At the rVV10 level, Ba2GdInTe5 (Cmc21) shows a spin contribution to the Gd magnetic moment of 6.90 μB.